LDA gives tetragonal intermetallic Pt<sub>2</sub>CuAl (#123) a cell volume V of 53.28 Å³ and a number of formula units Z of 1.